Formula, Space group, Theory, Result
SnGeSi4P8, Pm, PBE, cell volume 307.0 Å³; number of formula units Z 1
ScLiC2, "P4/nmm, #129", PET-OMat-S (machine-learned potential), unit cell volume (Z = 2) 86.28 Å³
Sb(N3)3, "P-1, #2", r2SCAN+rVV10, volume of the conventional unit cell (20 atoms) 282.0 Å³; volume per atom 14.10 Å³
InPb4Te5, "I4/mmm, #139", PET-MAD-S 1.6 (machine-learned potential), conventional cell volume 687.3 Å³; number of atoms in the cell 20
BGaAs2, "P-4m2, #115", PBEsol, volume of the conventional unit cell 71.33 Å³; number of formula units Z 1
MnAl2Br2Cl6, C2/m, r2SCAN+U+rVV10, unit cell volume 607.2 Å³; number of atoms in the cell 22
ordered Sn0.75Si0.25O2, "Immm, #71", MACE-MPA-0+D3(BJ) (machine-learned potential), cell volume V (24 atoms) 268.5 Å³
Sc2GaAlO6, P21/c, r2SCAN, conventional cell volume (20 atoms) 192.8 Å³; volume per atom 9.640 Å³
GdCoIr2B2, P6222, r2SCAN, volume of the unit cell 229.0 Å³; number of formula units Z 3; volume per atom 12.72 Å³
FeB-type ZrGe, -, PET-MAD-S 1.6 (machine-learned potential), unit cell volume 151.4 Å³; number of formula units Z 4
Zr5MnSn3, P63/mcm, r2SCAN, unit-cell volume 387.7 Å³; number of formula units Z 2
CrOCl, "Pmmn, #59", r2SCAN+rVV10, unit cell volume (Z = 2) 94.38 Å³
BaPd3Zn2, "P6/mmm, #191", r2SCAN, conventional cell volume 113.8 Å³; number of atoms in the cell 6; volume per atom 18.97 Å³
rock-salt ScN, Fm-3m, LDA, unit cell volume 86.84 Å³; number of formula units Z 4
CuHgSeBr, "Pmma, #51", HSE06+D3, unit cell volume (Z = 4) 399.2 Å³; volume per atom 24.95 Å³
YSc2GaN4, I-4m2, PET-MAD-S 1.6 (machine-learned potential), unit-cell volume (16 atoms) 190.4 Å³